DFT results

Formula & Symmetry & System & Functional & Cleavage energy [J/m2] \\
\hline
indium monosulfide & P-6m2 & 2D sheet, 4 layers & MACE-MPA-0+D3(BJ) (machine-learned potential) & 0.32 \\
alpha-hafnium nitride bromide & - & 2D sheet, 3 layers & PET-OMAD-S+D3(BJ) (machine-learned potential) & 0.41 \\
ordered GaTe$_{0.5}$Se$_{0.5}$ & P-3m1 & 2D sheet, 3 layers & PET-OMAD-S+D3(BJ) (machine-learned potential) & 0.50 \\
calcium hydride bromide & P4/nmm & 2D sheet, 3 layers & DFT (LDA) & 0.21 \\
WMoTe4 & Pmn21 & sheet, 2 layers & PBE+D3(BJ) & 0.60 \\
Sb2Se2Te & R-3m & sheet, 3 layers & PBE+D3(BJ) & 0.43 \\
TiVS4 & P2/m & sheet, 2 layers & PBE+D3(BJ) & 0.61 \\
Bi2 Cl2 I1 P1 & Pmn2$_1$ & 2D sheet, 1 layer & PBE+D3(BJ) & 0.31 \\